| Formula | Symmetry | Theory | Result |
|---|---|---|---|
| cubic tantalum carbide | - | DFT-r2SCAN | unit-cell volume (Z = 4) 89.02 Å³ |
| Na<sub>2</sub>CuSbSe<sub>4</sub> | I-42m, #121 | r2SCAN+rVV10 | unit-cell volume 442.4 Å³; number of atoms in the cell 16 |
| Mn3FeRu2Ni3Ga3 | Imm2 | DFT-PBEsol | unit-cell volume 290.4 Å³; number of formula units Z 2 |
| NaVMoO6 | Pc | DFT-r2SCAN | unit-cell volume (Z = 2) 219.2 Å³ |
| Fe<sub>4</sub>Al | I4/m, #87 | DFT-r2SCAN | unit-cell volume 123.1 Å³; number of formula units Z 2 |
| TiCuPd | P6/mmm, #191 | DFT-PBEsol | unit-cell volume 169.3 Å³; number of formula units Z 4 |
| YGaN<sub>2</sub> | Cm, #8 | DFT-PBEsol | unit-cell volume (Z = 6) 340.6 Å³ |
| CuFe<sub>2</sub>InTe<sub>4</sub> | I-42m, #121 | DFT-r2SCAN | unit-cell volume 466.4 Å³; number of atoms in the cell 16; volume per atom 29.15 Å³ |
| Cu<sub>2</sub>Ga<sub>2</sub>Sn | P-3m1, #164 | SG4 | unit-cell volume 85.26 Å³; number of atoms in the cell 5; volume per atom 17.05 Å³ |
| HgB<sub>2</sub>C<sub>8</sub>As<sub>8</sub> | P-3m1, #164 | rVV10 | unit-cell volume (Z = 1) 499.8 Å³ |
| NbW<sub>2</sub>MoSe<sub>8</sub> | Imm2, #44 | PBE+D3(BJ) | unit-cell volume (24 atoms) 481.1 Å³ |
| HgHfF6 | R-3 | DFT-HSE06 | unit-cell volume (hexagonal axes, 24 atoms) 475.2 Å³ |
| CaPbTe2 | P4/mmm | r2SCAN+rVV10 | unit-cell volume (4 atoms) 133.0 Å³ |
| KCoO<sub>2</sub> | Pna2<sub>1</sub>, #33 | r2SCAN+U | unit-cell volume 243.8 Å³; number of atoms in the cell 16; volume per atom 15.24 Å³ |
| Ni<sub>3</sub>GeTe<sub>2</sub> | P6<sub>3</sub>/mmc, #194 | DFT-PBE | unit-cell volume (12 atoms) 230.5 Å³; volume per atom 19.21 Å³ |
| Mo<sub>2</sub>Ga<sub>2</sub>C | P6<sub>3</sub>/mmc, #194 | BEEF-vdW | unit-cell volume 148.1 Å³; number of formula units Z 2 |